## Hf3SnO8 (P-43m)
GGA-PBEsol results
volume of the conventional unit cell: 130.4 Å³
number of formula units Z: 1
volume per atom: 10.87 Å³

## Ru2Co3Si10 (R-3m)
GGA-PBEsol results
volume of the conventional unit cell (hexagonal axes, Z = 3): 602.1 Å³
volume per atom: 13.38 Å³

## Ti8Mn4Be3Os (Pm-3m)
GGA-PBE results
volume of the conventional unit cell: 213.8 Å³
number of formula units Z: 1

## cadmium telluride (CdTe)
r²SCAN results
volume of the conventional unit cell: 282.0 Å³
number of formula units Z: 4
volume per atom: 35.26 Å³

## Fe6ZnInN2 (R-3m)
r²SCAN results
volume of the conventional unit cell (hexagonal axes): 348.9 Å³
number of formula units Z: 3

## Fe2Mo3O8 (P63mc)
r2SCAN+D4 results
volume of the conventional unit cell: 284.2 Å³
number of formula units Z: 2
volume per atom: 10.93 Å³

## CuGeAsS (R3m)
r²SCAN results
volume of the conventional unit cell (hexagonal axes, 12 atoms): 240.6 Å³

## tungstenite (tungsten disulphide) (P63/mmc)
r2SCAN+rVV10 results
volume of the conventional unit cell (Z = 2): 108.8 Å³

## CrSF (Imma)
GGA-PBE results
volume of the conventional unit cell (Z = 8): 400.1 Å³

## In6AlGaN8 (Pm)
PET-MAD-S 1.6 (machine-learned potential) results
volume of the conventional unit cell: 228.5 Å³
number of formula units Z: 1

## Co4Pt5Zn (P4/mmm)
MACE-MPA-0 (machine-learned potential) results
volume of the conventional unit cell: 137.1 Å³
number of formula units Z: 1
volume per atom: 13.71 Å³

## Nb3AgHg (Fmm2)
GGA-PBEsol results
volume of the conventional unit cell (20 atoms): 356.2 Å³